[DFT (r2SCAN)] Ca4GeN4 (space group P-1): C24 = 14.1 GPa, C25 = 16.1 GPa, C26 = 0.9 GPa, C34 = -14.1 GPa, C35 = -12.6 GPa, C36 = -1.9 GPa